1. trigonal N<sub>2</sub>O<sub>11</sub>Pt<sub>3</sub> (space group P312, #149): r2SCAN+D4 conventional cell volume (Z = 1) 218.9 Å³
2. Ta2V2CrRh (space group Pm): PET-OMat-S (machine-learned potential) volume of the conventional unit cell (6 atoms) 89.06 Å³
3. cubic intermetallic TiPdAuGa (space group F-43m, #216): r²SCAN cell volume 251.7 Å³, number of formula units Z 4
4. hexagonal SZn: PBEsol unit cell volume 77.00 Å³, number of atoms in the cell 4